Computed values

Cd2CuGaTe4 (I-42m, no. 121) was studied in r2SCAN+rVV10, where its gap slope with pressure equals 69.4 meV/GPa, its calculated gap slope with log volume equals -3.41 eV, its calculated least direct gap slope with log volume equals -3.41 eV and its hydrostatic bulk modulus equals 49.0 GPa. Within r²SCAN, Al2PdPt (P2_1, no. 4) is found to have an elastic constant (C11) of 302 GPa, an elastic constant (C12) of 128 GPa, an elastic constant (C13) of 125 GPa, an elastic constant (C22) of 300 GPa, an elastic constant (C23) of 130 GPa and an elastic constant (C33) of 302 GPa. BaCu2S3SeSi (P1, no. 1) was studied in r²SCAN (remark: signs depend on the cell's orientation), where its piezoelectric stress coefficient (e11) equals 0.18 C/m², its piezoelectric stress coefficient (e12) equals 0.07 C/m², its piezoelectric stress coefficient (e13) equals 0.04 C/m², its piezoelectric stress coefficient (e14) equals 0.09 C/m², its piezoelectric stress coefficient (e15) equals 0.22 C/m² and its piezoelectric stress coefficient (e16) equals -0.02 C/m². CrRh6Ru2 (C2/m, no. 12) (biaxial ε∥ = +2.4%, (001) plane) was studied in r²SCAN, where its volume equals 13.9 Å³ per atom. Within r²SCAN, the CNOZr6 (100) surface (P4_2nm, no. 102) (outermost layer 3 Zr, subsurface CON) is found to have a work function of 3.34 eV. Within HSEsol, Ga16PtSe16Sr7Te16 (P2, no. 3) is found to have a formation energy of -0.95 eV per atom. Within r2SCAN+U+rVV10, Cl6InRbV (P-31c, no. 163) is found to have an electron density of states mass of 1.1 m_e, an effective density of conduction states at 300 K of 2.8e+19 per cm³, a distance to the next conduction band of its spin of 0.03 eV, a hole density of states mass of 20 m_e, an effective density of valence states at 300 K of 2.2e+21 per cm³ and a distance to the next valence band of its spin of 0.00 eV. Ca2GaPd (R3m, no. 160) was studied in r2SCAN+rVV10, where its quadrupole coupling size (Ga) equals 44.8 MHz and its highest NQR line (Ga) equals 22.4 MHz.